First-principles data

formula & space group & system & functional & remark & result & experiment \\
\hline
Na4I3Cl & #221 & - & mBJ & - & direction-averaged hole mass mh (harmonic mean) 1.191 m₀ & - \\
C & Fd-3m & +0.8% uniaxial strain along [001] & PBE+D2 & - & direction-averaged hole mass mh (harmonic mean) 0.344 m₀; total energy per atom referenced to zero strain 1.157 meV/atom; σ (uniaxial, tension positive) 8.319 GPa & unstrained C (diamond, Fd-3m): hole mass = 0.75 m_e (298 K) \\
CdSn3O4 & #12 & - & DFT (LDA) & - & direction-averaged hole mass mh (harmonic mean) 1.236 m₀ & - \\
SnSiO4 & F-43m & - & DFT (LDA) & doubtful & direction-averaged hole mass mh (harmonic mean) 2.146 m₀ & - \\
AlGa3P4 & #215 & lattice parameters set to Ga3AlAs4 values & DFT (LDA) & - & direction-averaged hole mass mh (harmonic mean) 0.186 m₀ & - \\
InAlPAs & Pmm2 & -1.5% biaxial strain in the (001) plane, other dimensions held & r2SCAN+D4 & - & direction-averaged hole mass mh (harmonic mean) 0.240 m₀; total energy per atom referenced to zero strain 5.901 meV/atom; mean in-plane normal stress in the tension-positive convention -2.693 GPa & - \\
w-boron nitride & #186 & external pressure of 5 GPa & WC & - & direction-averaged hole mass mh (harmonic mean) 0.696 m₀ & - \\
MoWS2Se2 & #6 & - & GFN1-xTB (tight binding) & doubtful: it relaxed to a cell whose proportions differ from the given one's by over 8% & direction-averaged hole mass mh (harmonic mean) 0.887 m₀ & - \\
zinc-blende AlP & F-43m & +1.5% biaxial strain in the (001) plane & DFT (PBE) & - & direction-averaged hole mass mh (harmonic mean) 0.337 m₀; total energy per atom referenced to zero strain 3.609 meV/atom; mean in-plane normal stress in the tension-positive convention 1.820 GPa & - \\
stishovite (SiO2) & P42/mnm & -1.2% uniaxial strain along [110] & DFT (PBEsol) & - & direction-averaged hole mass mh (harmonic mean) 1.198 m₀; total energy per atom referenced to zero strain 2.259 meV/atom; σ (uniaxial, tension positive) -7.216 GPa & - \\
AgScS2 & #156 & - & DFT (PBEsol) & - & direction-averaged hole mass mh (harmonic mean) 0.436 m₀; shear modulus (VRH average) 21.64 GPa; E_VRH 59.57 GPa; elastic tensor component C11 115.0 GPa; elastic tensor component C12 53.78 GPa & - \\
Cu2InGaO4 & C2/m & +1% uniaxial strain along [001] & DFT (r2SCAN) & doubtful & direction-averaged hole mass mh (harmonic mean) 2.646 m₀ & - \\
Cs3Sb (tricesium antimonide) & #194 & - & TASK & doubtful & direction-averaged hole mass mh (harmonic mean) 1.887 m₀ & - \\
GaSc2N3 & #139 & -1.5% [001] uniaxial strain & mBJ & - & direction-averaged hole mass mh (harmonic mean) 0.428 m₀ & - \\
GaInN2 & #156 & under biaxial strain of +1.2% in the (0001) plane & DFT (PBE) & - & direction-averaged hole mass mh (harmonic mean) 0.154 m₀ & - \\
Al2InP2As & #119 & - & PBE+D3(BJ) & - & direction-averaged hole mass mh (harmonic mean) 0.249 m₀ & - \\
zinc blende cadmium(II) selenide & - & under biaxial strain of +0.5% in the (001) plane & DFT (PBE) & - & direction-averaged hole mass mh (harmonic mean) 0.155 m₀; total energy per atom referenced to zero strain 0.176 meV/atom; mean in-plane normal stress in the tension-positive convention 0.187 GPa & unstrained CdSe (P63mc): hole mass = 0.6 m_e (density-of-states) \\
Al3SbAs2 & #119 & - & DFT (PBEsol) & - & direction-averaged hole mass mh (harmonic mean) 0.205 m₀; shear modulus (VRH average) 34.93 GPa; E_VRH 88.86 GPa; elastic tensor component C11 119.0 GPa; elastic tensor component C12 27.54 GPa & - \\
AlGaSb2 & #115 & - & PBE+D3 & - & direction-averaged hole mass mh (harmonic mean) 0.085 m₀ & - \\
fluorite CdF2 & Fm-3m & at 5 GPa & DFT (LDA) & - & direction-averaged hole mass mh (harmonic mean) 2.859 m₀ & - \\
ZnHgS2 & #156 & - & DFT (PBE) & - & direction-averaged hole mass mh (harmonic mean) 0.157 m₀ & - \\
GaBP2 & #160 & - & DFT (PBE) & - & direction-averaged hole mass mh (harmonic mean) 0.265 m₀ & - \\
Al2InP2Sb & #119 & - & rSCAN & - & direction-averaged hole mass mh (harmonic mean) 0.240 m₀ & - \\
NaBiTi2O6 & R3 & - & DFT (r2SCAN) & - & direction-averaged hole mass mh (harmonic mean) 2.428 m₀ & - \\
InScN2 & #160 & - & revPBE & - & direction-averaged hole mass mh (harmonic mean) 0.950 m₀ & - \\
beta-stannous sulfide & #63 & +2.4% [001] uniaxial strain, lateral dimensions fixed & mBJ & doubtful & direction-averaged hole mass mh (harmonic mean) 0.189 m₀ & unstrained SnS (orthorhombic, Pnma): hole mass = 0.95 m_e (density-of-states) \\
Mg2TeSe & #8 & - & DFT (PBEsol) & - & direction-averaged hole mass mh (harmonic mean) 0.539 m₀; shear modulus (VRH average) 12.41 GPa; E_VRH 33.81 GPa; highest Γ-point phonon frequency of the simulation cell 293.1 cm^-1; energy relative to the composition-weighted average of MgTe and MgSe in their P63mc forms 18.5 meV/atom; Poisson's ratio (Voigt–Reuss–Hill average) 0.362 & - \\
ScNbO4 & P-4m2 & on the lattice of YNbO4 & DFT (PBE) & - & direction-averaged hole mass mh (harmonic mean) 1.772 m₀ & - \\
B8P7N & #156 & - & GFN1-xTB (tight binding) & - & direction-averaged hole mass mh (harmonic mean) 0.331 m₀; shear modulus (VRH average) 147.3 GPa; E_VRH 346.0 GPa; highest Γ-point phonon frequency of the simulation cell 834.7 cm^-1; energy relative to the composition-weighted average of BN and BP in their P63mc forms 145.9 meV/atom; Poisson's ratio (Voigt–Reuss–Hill average) 0.175 & - \\
cubic trilithium antimonide & - & - & MS2 & - & direction-averaged hole mass mh (harmonic mean) 0.295 m₀ & - \\
LiKTe & #129 & external pressure of 1 GPa & DFT (LDA) & doubtful & direction-averaged hole mass mh (harmonic mean) 0.585 m₀ & - \\
MgO (magnesium monoxide) & #225 & - & DFT (r2SCAN) & - & direction-averaged hole mass mh (harmonic mean) 0.895 m₀ & - \\